First-principles data

We ran DFT-r2SCAN on Nb5VRu4 (P4/mmm) and found that its nearest-neighbour Nb–V distance is 2.70 Å and its nearest-neighbour Nb–Ru distance is 2.71 Å.